## tetragonal SnSiSe₄ [P4̄2c]
r²SCAN + SOC results
remark: The undoped crystal's own electrons and holes change the coefficient by 10 μV/K or more up to 10¹⁸ per cm³ at 600 K and up to 10¹⁹ at 900 K, and the second set's often at heavier doping and lower temperature too. Those values, of which some even have their sign reversed, hang on the gap, and on giving electrons and holes the same relaxation time. r2SCAN usually makes a gap too narrow. HSE06 gives these bands a gap of 1.22 eV
S_undoped(600 K): -504 μV K⁻¹
S_undoped(900 K): -361 μV K⁻¹

## orthorhombic Cu₂CdGeTe₂S₂ [Fmm2]
HSE06 + SOC results
S_undoped(600 K): -267 μV K⁻¹
S_undoped(900 K): -183 μV K⁻¹

## BeGeP2 [I-42d]
r²SCAN + SOC results
remark: The undoped crystal's own electrons and holes change the coefficient by 10 μV/K or more up to 10¹⁸ per cm³ at 900 K, and the second set's often at heavier doping and lower temperature too. Those values hang on the gap, and on giving electrons and holes the same relaxation time. r2SCAN usually makes a gap too narrow. HSE06 gives these bands a gap of 1.58 eV
Seebeck coefficient Sa of the undoped material at 600 K: -16 μV K⁻¹
Seebeck coefficient Sa of the undoped material at 900 K: 25 μV K⁻¹
undoped c-axis Seebeck coefficient at 600 K: 339 μV K⁻¹
undoped c-axis Seebeck coefficient at 900 K: 267 μV K⁻¹

## monoclinic Ge₃TeSe₂ [P2₁/m]
r²SCAN + SOC results
remark: The undoped crystal's own electrons and holes change the coefficient by 10 μV/K or more up to 10¹⁸ per cm³ at 300 K, up to 10¹⁹ at 600 K and up to 10²⁰ at 900 K, and the second set's often at heavier doping and lower temperature too. Those values, of which some even have their sign reversed, hang on the gap, and on giving electrons and holes the same relaxation time. r2SCAN usually makes a gap too narrow. HSE06 gives these bands a gap of 0.42 eV
S_undoped(300 K): -239 μV K⁻¹
S_undoped(600 K): -144 μV K⁻¹
S_undoped(900 K): -117 μV K⁻¹

## Ge3Te2Se [C2/m]
r²SCAN + SOC results
remark: The undoped crystal's own electrons and holes change the coefficient by 10 μV/K or more up to 10¹⁸ per cm³ at 300 K, up to 10¹⁹ at 600 K and up to 10²⁰ at 900 K, and the second set's often at heavier doping and lower temperature too. Those values hang on the gap, and on giving electrons and holes the same relaxation time. r2SCAN usually makes a gap too narrow. HSE06 gives these bands a gap of 0.31 eV
thermoelectric power of the undoped crystal along its lowest-resistivity direction at 300 K: 113 μV K⁻¹
thermoelectric power of the undoped crystal along its lowest-resistivity direction at 600 K: 63 μV K⁻¹
thermoelectric power of the undoped crystal along its lowest-resistivity direction at 900 K: 54 μV K⁻¹
intrinsic Seebeck coefficient along the second most conductive axis at 300 K: 127 μV K⁻¹
intrinsic Seebeck coefficient along the second most conductive axis at 600 K: 72 μV K⁻¹
intrinsic Seebeck coefficient along the second most conductive axis at 900 K: 50 μV K⁻¹

## Ca4N2S [Cmcm]
r²SCAN + SOC results
Seebeck coefficient Sa of the undoped material at 900 K: -53 μV K⁻¹
thermoelectric power of the undoped crystal parallel to the b axis at 900 K: -664 μV K⁻¹
undoped c-axis Seebeck coefficient at 900 K: -735 μV K⁻¹

## monoclinic Ba₃Si₄P₆ [P2₁/m]
r²SCAN + SOC results
remark: The undoped crystal's own electrons and holes change the coefficient by 10 μV/K or more up to 10¹⁹ per cm³ at 900 K, and the second set's often at heavier doping and lower temperature too. Those values hang on the gap, and on giving electrons and holes the same relaxation time. r2SCAN usually makes a gap too narrow. HSE06 gives these bands a gap of 1.08 eV
S_undoped(600 K): -200 μV K⁻¹
S_undoped(900 K): -204 μV K⁻¹

## orthorhombic PdGeS [Pca2₁]
HSE06 + SOC results
undoped c-axis Seebeck coefficient at 300 K: -553 μV K⁻¹
undoped c-axis Seebeck coefficient at 600 K: -315 μV K⁻¹
undoped c-axis Seebeck coefficient at 900 K: -229 μV K⁻¹